{"formula": "Ga6As3Sb2Bi", "sg": "C2/m, #12", "xc": "SevenNet-0 (machine-learned potential)", "cell volume V [Å³]": 543.3, "number of atoms in the cell": 24}
{"formula": "Hf2ScP", "sg": "Cmcm, #63", "xc": "DFT-HSE06", "cell volume V (16 atoms) [Å³]": 314.1}
{"formula": "Bi2Cd2RbCs", "sg": "P4mm, #99", "xc": "PET-MAD-S 1.6 (machine-learned potential)", "unit cell volume [Å³]": 226.8, "number of atoms in the cell": 6}
{"formula": "As2FeAlO6", "sg": "C2/m, #12", "xc": "MACE-MPA-0 (machine-learned potential)", "volume of the conventional unit cell (20 atoms) [Å³]": 238.3}
{"formula": "RuLi2Br6", "sg": "P-31m, #162", "xc": "r²SCAN+rVV10", "unit cell volume (Z = 1) [Å³]": 224.5}
{"formula": "V2WTiGe2", "sg": "P4mm, #99", "xc": "DFT-HSE06", "unit-cell volume [Å³]": 86.77, "number of formula units Z": 1}
{"formula": "GaPtLi2", "sg": "F-43m, #216", "xc": "DFT-HSE06", "unit cell volume (16 atoms) [Å³]": 218.2}
{"formula": "Al2PtOsY2", "sg": "Pmc2_1, #26", "xc": "DFT-r2SCAN", "unit cell volume [Å³]": 232.8, "number of atoms in the cell": 12}
{"formula": "TaSm3O7", "sg": "Ama2, #40", "xc": "DFT-PBEsol", "unit cell volume (44 atoms) [Å³]": 609.8}
{"formula": "Ga4SeS3", "sg": "Pm, #6", "xc": "DFT-PBEsol", "cell volume V (8 atoms) [Å³]": 182.4}
{"formula": "AuPdV2", "sg": "P4/mmm, #123", "xc": "PET-OMat-S (machine-learned potential)", "unit-cell volume [Å³]": 59.16, "number of formula units Z": 1}
{"formula": "LiGeP", "sg": "P3m1, #156", "xc": "DFT (LDA)", "volume of the unit cell [Å³]": 54.73, "number of atoms in the cell": 3}
{"formula": "Ni6Ge2Sb", "sg": "P-62m, #189", "xc": "DFT-r2SCAN", "unit cell volume (Z = 1) [Å³]": 113.2}
{"formula": "InZn2LiTe4", "sg": "I-42m, #121", "xc": "r²SCAN+rVV10", "unit cell volume (16 atoms) [Å³]": 481.9}
{"formula": "Al3Ga2In2As7", "sg": "R3m, #160", "xc": "GFN1-xTB (tight binding)", "volume of the unit cell (hexagonal axes) [Å³]": 980.0, "number of atoms in the cell": 42}
{"formula": "ZnMn2As2", "sg": "P-3m1, #164", "xc": "DFT-r2SCAN", "conventional cell volume (5 atoms) [Å³]": 100.5}
{"formula": "V2TiC2N", "sg": "C2, #5", "xc": "DFT-HSE06", "unit cell volume [Å³]": 107.3, "number of formula units Z": 2, "volume per atom [Å³]": 8.944}
{"formula": "CrS2", "sg": "Pnnm, #58", "xc": "SevenNet-l3i5 (machine-learned potential)", "remark": "doubtful: it relaxed to a cell whose proportions differ from the given one's by over 8%", "unit cell volume (6 atoms) [Å³]": 93.41, "volume per atom [Å³]": 15.57}
{"formula": "SiP", "sg": "R3m, #160", "xc": "r²SCAN+rVV10", "volume of the conventional unit cell (hexagonal axes) [Å³]": 246.7, "number of atoms in the cell": 12}
{"formula": "Ga8Al", "sg": "I4/mmm", "xc": "DFT-r2SCAN", "conventional cell volume [Å³]": 321.3, "number of atoms in the cell": 18}
{"formula": "erniggliite (Tl2As2SnS6)", "xc": "SevenNet-0 (machine-learned potential)", "volume of the unit cell (Z = 1) [Å³]": 297.5}
{"formula": "TaW2MoP4", "sg": "P3m1", "xc": "SCAN", "cell volume (8 atoms) [Å³]": 116.4, "volume per atom [Å³]": 14.55}
{"formula": "BeBa2N2", "sg": "C2/m, #12", "xc": "DFT-r2SCAN", "volume of the unit cell [Å³]": 395.8, "number of atoms in the cell": 20, "volume per atom [Å³]": 19.79}
{"formula": "Ba2ZnF7", "sg": "C2/c", "xc": "DFT-r2SCAN", "unit cell volume [Å³]": 628.8, "number of formula units Z": 4, "volume per atom [Å³]": 15.72}